Simulation summary

When ScZr8 (space group I4/mmm) is calculated with r2SCAN, the electrons outside the atoms per formula unit is 0.03. We ran r2SCAN on Ca3Ni6Ge2 (space group Im-3m) and found that its electrons outside the atoms per formula unit is 0.20. We ran r2SCAN on C2GeHf4 (space group Cmcm, No. 63) and found that its electrons outside the atoms per formula unit is 0.04. We ran r2SCAN+rVV10 on Ca5P2Sb (space group I4/mcm, No. 140) and found that its electrons outside the atoms per formula unit is 0.42. We ran r2SCAN+rVV10 on Ba6S5 (space group C2/m, No. 12) and found that its electrons outside the atoms per formula unit is 0.42. When Al3Ba2Mg9 (space group C2/c, No. 15) is calculated with r2SCAN, the electrons outside the atoms per formula unit is 0.72.